Crystal & Symmetry & Method & Total magnetic moment [μB/formula unit] \\
\hline
C12H14N4NiO6 & P-1 & r2SCAN+rVV10 & 2.00 \\